First-principles data

- In2Ga3AlP6 in P3m1: SevenNet-0 (machine-learned potential) volume of the unit cell 271.1 Å³, number of atoms in the cell 12
- HfZrPt2Pd4 in P4/mmm, no. 123: PET-OMAD-S (machine-learned potential) volume of the conventional unit cell 125.1 Å³, number of atoms in the cell 8
- Ni4Ag in I4/m, no. 87: DFT-r2SCAN unit cell volume 118.9 Å³, number of formula units Z 2
- BaV2CoO8 in P-3: SevenNet-0 (machine-learned potential) (remark: doubtful: it relaxed to a cell whose proportions differ from the given one's by over 8%) unit cell volume 173.7 Å³, number of atoms in the cell 12
- TiTeHI in R3m, no. 160: HSE06+D3 volume of the unit cell (hexagonal axes, 12 atoms) 245.1 Å³, volume per atom 20.43 Å³
- SrMgAl4 in P6/mmm, no. 191: DFT-r2SCAN cell volume V (Z = 1) 134.7 Å³, volume per atom 22.45 Å³
- SnSi2Ge in P3m1, no. 156: GFN1-xTB (tight binding) unit cell volume 100.3 Å³, number of formula units Z 1
- D022 MoNi3 in I4/mmm: DFT-HSE06 unit cell volume (8 atoms) 91.42 Å³, volume per atom 11.43 Å³